Computed values

r2SCAN+rVV10 predicts that Ag2 Cd1 Ge1 Se3 Te1 in Cm, monoclinic has a volume of the unit cell of 436.2 Å³ and a number of atoms in the cell of 16.
r2SCAN gives BaSr7Ti4Tc4O24 in P4/mmm a unit cell volume of 490.0 Å³, a number of atoms in the cell of 40 and a volume per atom of 12.25 Å³.
PET-MAD-S 1.6 (machine-learned potential) gives W2 Zr5 in R-3m, rhombohedral a volume of the conventional unit cell (hexagonal axes, Z = 3) of 436.0 Å³ and a volume per atom of 20.76 Å³.
r2SCAN predicts that Ag1 Ca3 in Pm-3m, cubic has a unit-cell volume of 128.7 Å³, a number of atoms in the cell of 4 and a volume per atom of 32.17 Å³.
r2SCANh gives Ni4 O8 Sr1 in R-3m, rhombohedral a cell volume (hexagonal axes) of 491.8 Å³ and a number of formula units Z of 3.
r2SCAN+rVV10 gives Cl7 Ru1 Tl3 in Cm, monoclinic a volume of the unit cell (Z = 2) of 612.0 Å³.
r2SCAN+U gives F6 Fe1 Mg1 Na1 in Pmma, orthorhombic a volume of the unit cell of 224.8 Å³ and a number of atoms in the cell of 18.
r2SCAN-L gives Cd1 Mg2 O3 in P2/m, monoclinic a conventional cell volume (12 atoms) of 129.5 Å³.
r2SCAN predicts that O6 Pu1 Rh3 in Cmmm, orthorhombic has a volume of the unit cell of 236.8 Å³ and a number of formula units Z of 2.
MACE-MPA-0 (machine-learned potential) gives Cu1 Ir1 Mg2 N2 in Pmmm, orthorhombic a unit cell volume (Z = 1) of 78.55 Å³.
PBEsol predicts that As1 Ni1 Zn1 in F-43m, cubic has a volume of the conventional unit cell of 175.3 Å³ and a number of atoms in the cell of 12.
MACE-MPA-0 (machine-learned potential) gives O3 S1 Sn2 in R-3m, rhombohedral a unit cell volume (hexagonal axes) of 615.2 Å³, a number of formula units Z of 6 and a volume per atom of 17.09 Å³.
PBE predicts that Lu2NiSi in Amm2 has a conventional cell volume (8 atoms) of 159.0 Å³ and a volume per atom of 19.88 Å³.
r2SCAN gives ordered Sr0.5Ca0.5Ag2 in Imm2, orthorhombic a volume of the conventional unit cell of 291.7 Å³, a number of atoms in the cell of 12 and a volume per atom of 24.31 Å³.
PBEsol gives BeF2 (beryllium difluoride) in P6_222, hexagonal a unit cell volume of 110.9 Å³ and a number of formula units Z of 3.
SG4 predicts that Ir10 Ta1 V1 in Imm2, orthorhombic has a cell volume (24 atoms) of 340.2 Å³.